Calculated properties

MoNi14Pt (space group Amm2) by DFT (r2SCAN) => electronic density of states at the Fermi level N(E$_{F}$) 1.05 per eV per atom